Simulation summary

Q: What does r2SCAN+rVV10 give for Na2Li2BaP2 (R-3m)?
A: The total magnetic moment per atom is 0.0 μB/atom.